1. TaRuAgO6 [P312, #149]: HSE06 hybrid DFT net magnetic moment 2.00 μB/formula unit
2. Li3NiH [Pm-3m, #221]: r2SCAN meta-GGA net magnetic moment 0.07 μB/formula unit
3. BaY2MnS5 [I4/mcm, #140]: r2SCAN meta-GGA net magnetic moment 0.00 μB/formula unit
4. CaDyS2 [Fd-3m, #227]: DFT (PBEsol) (remark: 4f moments left out) net magnetic moment 0.00 μB/formula unit
5. Li9MoTc7O32 [Amm2, #38]: r2SCAN meta-GGA net magnetic moment 0.00 μB/formula unit
6. Li3GdI2Br4 [C2]: r2SCAN+rVV10 net magnetic moment 7.0 μB/formula unit
7. Cr3Mn3Bi2 [P-6m2, #187]: LAK (remark: doubtful; another spin order may be lower) net magnetic moment 8.92 μB/formula unit
8. Zr2Pd2P3 [R-3m, #166]: r2SCAN meta-GGA net magnetic moment 0.00 μB/formula unit
9. CsMgBeAl7V2O18 [R3m]: r2SCAN meta-GGA net magnetic moment 0.00 μB/formula unit
10. La2Mn2O3Se2 [I4/mmm]: DFT-LDA net magnetic moment 0.00 μB/formula unit
11. KSO3F·H2O [Cc, #9]: r2SCAN+rVV10 net magnetic moment 0.00 μB/formula unit
12. VNbS4 [P2/m, #10]: DFT (PBEsol) (remark: another spin order may be lower) net magnetic moment 0.94 μB/formula unit
13. SrCa2O3 [Immm]: r2SCAN meta-GGA net magnetic moment 0.00 μB/formula unit
14. Na3ZrSbO6 [R-3c, #167]: r2SCAN meta-GGA net magnetic moment 0.00 μB/formula unit
15. γ-K5YbMo4O16: r2SCAN meta-GGA net magnetic moment 1.00 μB/formula unit
16. NaCaBi [F-43m, #216]: HSEsol net magnetic moment 0.00 μB/formula unit